Calculated properties

[r²SCAN+rVV10] film of BaZrO3(100) on WN(10-10) (remark: this method missed its lab check): bulk static εzz of the film material (z along the film normal) = 50.1, clamped-ion bulk permittivity of the film material in the film thickness direction = 4.51